Computed values

| Compound | Symmetry | Method | Remark | Result |
|---|---|---|---|---|
| Pt3YBa4O12 | C2/m | r²SCAN | - | C46 6.5 GPa |
| WCoCa2O6 | R3 | r2SCAN+U and HSE06 | - | C15 -2.1 GPa |
| NpOS | P4/nmm | r²SCAN | - | C11 248 GPa; C12 81.1 GPa; C13 96.3 GPa; C33 197 GPa; C44 68.6 GPa; C66 78.9 GPa |
| Al2Cu7Y3 | R-3m | r²SCAN | - | C11 148 GPa; C12 81.6 GPa; C13 75.9 GPa; C33 173 GPa; C44 49.0 GPa; C14 3.8 GPa |
| Al3GaTi4 | Pmmm | r²SCAN | - | C11 189 GPa; C12 85.3 GPa; C13 87.0 GPa; C22 168 GPa; C23 81.4 GPa; C33 189 GPa |
| AlIn2Ir2NiZr3 | Amm2 | r²SCAN | - | C44 73.5 GPa; C55 98.0 GPa; C66 89.8 GPa |
| ZrNbP3O12 | R3c | r²SCAN | - | C11 212 GPa; C12 109 GPa; C13 87.7 GPa; C33 76.1 GPa; C44 52.1 GPa; C14 -13.7 GPa |
| AgLaSrTe3 | P2_1/m | r2SCAN+rVV10 | - | C46 0.2 GPa |
| NiTa4B | P4/mcc | r²SCAN | - | C11 407 GPa; C12 175 GPa; C13 148 GPa; C33 435 GPa; C44 150 GPa; C66 141 GPa |
| Ga6PtRh5 | Immm | r²SCAN | - | C11 284 GPa; C12 180 GPa; C13 158 GPa; C22 250 GPa; C23 182 GPa; C33 284 GPa |
| C22H20Mn2N4O12P2 | P-1 | r2SCAN+rVV10 | - | C44 10.4 GPa; C55 4.7 GPa; C66 13.4 GPa; C14 -0.2 GPa; C15 -0.8 GPa; C16 -4.4 GPa |
| MnY2SbO7 | Imma | r2SCAN+U | elastically unstable | C44 -22.1 GPa; C55 103 GPa; C66 65.5 GPa |